Computed values

| Crystal | Symmetry | Case | Theory | Result |
|---|---|---|---|---|
| orthorhombic ZnSiN2 | Pna21 | - | r²SCAN | distance from N to its farthest first-shell neighbor 1.751 angstrom |
| Ba8RuAg2 | C2/m, No. 12 | - | r2SCAN+rVV10 | number of 5p electrons per barium atom in filled states 6.0; occupied Ba 5p band center relative to the Fermi level -14.32 eV; number of 4d electrons per ruthenium atom in filled states 8.4; occupied Ru 4d band center relative to the Fermi level -1.43 eV; number of 4d electrons per silver atom in filled states 9.9; occupied Ag 4d band center relative to the Fermi level -4.92 eV |
| V2OF5 | P1, No. 1 | - | HSE06 | computed lowest direct bandgap 2.89 eV |
| Sr2CN2F2 | P-3m1, No. 164 | (11-20) facet, thickness t = 6.0 Å | GAM | surface EA 1.3 eV |
| Sr3Ga2Al | P21/c, No. 14 | - | r²SCAN | ρλ along the worst axis 61.8 ×10⁻¹⁶ Ω m² |
| MnInF3 | Ama2 | - | r2SCAN+U | average partial charge on manganese by Bader partitioning 1.62 e; average partial charge on indium by Bader partitioning 0.89 e; average partial charge on fluorine by Bader partitioning -0.83 e |
| α-Tl (10-10) on a tetragonal Si3Ge (210) [diamond structure (310)] substrate | - | - | r2SCAN+rVV10 | minimum distance across the interface d_min 2.78 angstrom; interfacial dipole -1.24 eV |
| AgCuAl2Se4 | I-42m, No. 121 | - | r²SCAN | static dielectric constant κ 9 |